r²SCAN+rVV10 run on CsIn4I5 [C2/m] finished: atomic volume = 43.7 Å3/atom
EAM (force field) run on Fe3CoPt2 [P2/m] finished: atomic volume = 12.2 Å3/atom